Computed values

Q: What does r2SCAN meta-GGA give for calcium scandium gallium oxide (Ca4Sc2Ga4O13) (I-42m)?
A: The unit cell volume is 758.6 Å³ and the number of formula units Z is 2.

Task: estimate the PET-MAD-S 1.6+D3(BJ) (machine-learned potential) result for gallium aluminum nitride (GaAl5N6) (Cm).
Answer: unit cell volume (Z = 2) 251.3 Å³

Q: What does r2SCAN+rVV10 give for KSi2O4Br (C2/m)?
A: The unit cell volume (Z = 8) is 1334 Å³.

Task: estimate the optPBE-vdW result for zirconium chromium sulfide (Zr4CrS4) (I4/m).
Answer: unit cell volume 346.1 Å³ and number of formula units Z 2

Q: What does DFT (PBE) give for CoPb2TeO6 (Fm-3m) (remark: not the ground state)?
A: The unit cell volume is 527.1 Å³, the number of formula units Z is 4 and the volume per atom is 13.18 Å³.

Q: What does r2SCAN+rVV10 give for MgLaNi2Ga2 (C2/m)?
A: The unit cell volume (Z = 2) is 213.7 Å³ and the volume per atom is 17.81 Å³.

Task: estimate the DFT (PBE) result for ZrTi2Si2Ge (Cmmm).
Answer: unit cell volume (12 atoms) 196.1 Å³

Task: estimate the DFT (PBEsol) result for lanthanum yttrium scandium oxide (LaYSc2O6) (P-3m1).
Answer: unit cell volume (Z = 1) 140.4 Å³ and volume per atom 14.04 Å³

Task: estimate the PET-MAD-S 1.6 (machine-learned potential) result for In4As3Sb (R3m).
Answer: unit cell volume (hexagonal axes) 718.7 Å³, number of formula units Z 3 and volume per atom 29.95 Å³

Task: estimate the DFT (PBEsol) result for intermetallic Ba3Mg3CdAu4 (Cm).
Answer: unit cell volume (Z = 2) 577.1 Å³

Q: What does r2SCAN+rVV10 give for Ni3Zn3Ge (R-3m)?
A: The unit cell volume (hexagonal axes, 21 atoms) is 269.1 Å³.

Q: What does DFT (PBEsol) give for ruthenium palladium platinum germanide (RuPdPt2Ge4) (Pm)?
A: The unit cell volume (8 atoms) is 125.9 Å³.